DFT results

* Ba2SrPbSe4 (barium strontium lead selenide) [P2/m, monoclinic]: r2SCAN + SOC valence spin splitting 0.00 meV, valence spin splitting coefficient α 0.00 eV Å, conduction spin splitting 0.00 meV, conduction spin splitting coefficient α 0.00 eV Å
* C6H6CdN8O4 [C2/c, monoclinic]: r2SCAN + SOC valence spin splitting 0.00 meV, valence spin splitting coefficient α 0.00 eV Å, conduction spin splitting 0.00 meV, conduction spin splitting coefficient α 0.00 eV Å
* C6H8Cl4N4Pt [C2/c, monoclinic]: r2SCAN + SOC valence spin splitting 0.00 meV, valence spin splitting coefficient α 0.00 eV Å, conduction spin splitting 0.00 meV, conduction spin splitting coefficient α 0.00 eV Å
* Na2BiAuCl6 (sodium bismuth gold chloride) [P1, triclinic]: r2SCAN + SOC valence spin splitting 33 meV, conduction spin splitting 62 meV
* C12H15ClN2OS [P-1, triclinic]: r2SCAN + SOC valence spin splitting 0.00 meV, valence spin splitting coefficient α 0.00 eV Å, conduction spin splitting 0.00 meV, conduction spin splitting coefficient α 0.00 eV Å
* CuInZrSe3 (copper indium zirconium selenide) [Cmcm, orthorhombic]: r2SCAN + SOC valence spin splitting 0.00 meV, valence spin splitting coefficient α 0.00 eV Å, conduction spin splitting 0.00 meV, conduction spin splitting coefficient α 0.00 eV Å
* RbCa2GaO4 [Cmcm]: r2SCAN + SOC valence spin splitting 0.00 meV, valence spin splitting coefficient α 0.00 eV Å, conduction spin splitting 0.00 meV, conduction spin splitting coefficient α 0.00 eV Å
* ZnBaOTe [Cmcm, orthorhombic]: r2SCAN + SOC valence spin splitting 0.00 meV, valence spin splitting coefficient α 0.00 eV Å, conduction spin splitting 0.00 meV, conduction spin splitting coefficient α 0.00 eV Å
* BaSr4Te5 (barium strontium telluride) [I4/mmm, tetragonal]: r2SCAN + SOC valence spin splitting 0.00 meV, valence spin splitting coefficient α 0.00 eV Å, conduction spin splitting 0.00 meV, conduction spin splitting coefficient α 0.00 eV Å
* Sr3Sc2Se6O18 [R-3c, rhombohedral]: r2SCAN + SOC valence spin splitting 0.00 meV, valence spin splitting coefficient α 0.00 eV Å, conduction spin splitting 0.00 meV, conduction spin splitting coefficient α 0.00 eV Å
* MgK2HF3 [Immm, orthorhombic]: r2SCAN + SOC valence spin splitting 0.00 meV, valence spin splitting coefficient α 0.00 eV Å, conduction spin splitting 0.00 meV, conduction spin splitting coefficient α 0.00 eV Å
* zinc thioaluminate [Fd-3m, cubic]: r2SCAN + SOC valence spin splitting 0.00 meV, valence spin splitting coefficient α 0.00 eV Å, conduction spin splitting 0.00 meV, conduction spin splitting coefficient α 0.00 eV Å
* BaZnSiO4 [P63]: r2SCAN + SOC valence spin splitting 15 meV, conduction spin splitting 0.00 meV
* Cs2H2F [C2/m]: r2SCAN + SOC valence spin splitting 0.00 meV, valence spin splitting coefficient α 0.00 eV Å, conduction spin splitting 0.00 meV, conduction spin splitting coefficient α 0.00 eV Å
* Fr2Na3Cl5 [Immm]: r2SCAN + SOC valence spin splitting 0.00 meV, valence spin splitting coefficient α 0.00 eV Å, conduction spin splitting 0.00 meV, conduction spin splitting coefficient α 0.00 eV Å
* α-sodium disulfide: r2SCAN + SOC valence spin splitting 0.00 meV, conduction spin splitting 0.00 meV
* aluminum arsenate [Cmcm, orthorhombic]: r2SCAN + SOC valence spin splitting 0.00 meV, valence spin splitting coefficient α 0.00 eV Å, conduction spin splitting 0.00 meV, conduction spin splitting coefficient α 0.00 eV Å
* LaIrO3 [Pnma]: r2SCAN + SOC valence spin splitting 0.00 meV, valence spin splitting coefficient α 0.00 eV Å, conduction spin splitting 0.00 meV, conduction spin splitting coefficient α 0.00 eV Å
* C3H3KO3 [P21/c]: r2SCAN + SOC valence spin splitting 0.00 meV, valence spin splitting coefficient α 0.00 eV Å, conduction spin splitting 0.00 meV, conduction spin splitting coefficient α 0.00 eV Å
* K4NaCuAs2 [P63/mmc]: r2SCAN + SOC valence spin splitting 0.00 meV, valence spin splitting coefficient α 0.00 eV Å, conduction spin splitting 0.00 meV, conduction spin splitting coefficient α 0.00 eV Å
* AlP3N3HBr4Cl6 [P-1, triclinic]: r2SCAN + SOC valence spin splitting 0.00 meV, valence spin splitting coefficient α 0.00 eV Å, conduction spin splitting 0.00 meV, conduction spin splitting coefficient α 0.00 eV Å
* Na4PbGe2Se6 [C2]: r2SCAN + SOC valence spin splitting 29 meV, conduction spin splitting 190 meV
* La3SbO3 [C2/m, monoclinic]: r2SCAN + SOC valence spin splitting 0.00 meV, valence spin splitting coefficient α 0.00 eV Å, conduction spin splitting 0.00 meV, conduction spin splitting coefficient α 0.00 eV Å
* indium antimonate [P21/c, monoclinic]: r2SCAN + SOC valence spin splitting 0.00 meV, valence spin splitting coefficient α 0.00 eV Å, conduction spin splitting 0.00 meV, conduction spin splitting coefficient α 0.00 eV Å